Simulation summary

CaGe5(P2Se6)3 (space group Pc, #7), gap: HSE06, wavelength: 589, thickness: 500 by r2SCAN+rVV10 with independent particles and HSE06's gap, where absorption reaches 1 per μm (remark: by direct transitions alone, 0.14 eV above the indirect gap) -> optical absorption edge taken at α = 1 μm⁻¹ 2.45 eV
GeTe (space group P63mc), gap: HSE06, wavelength: 589, thickness: 500 by r2SCAN with independent particles and HSE06's gap, where absorption reaches 1 per μm (remark: by direct transitions alone, 0.81 eV above the indirect gap) -> optical absorption edge taken at α = 1 μm⁻¹ 2.01 eV
Na2Ti6O13 (space group C2/m, #12), gap: HSE06, wavelength: 589, thickness: 500 by r2SCAN with independent particles and HSE06's gap, where absorption reaches 1 per μm -> optical absorption edge taken at α = 1 μm⁻¹ 4.70 eV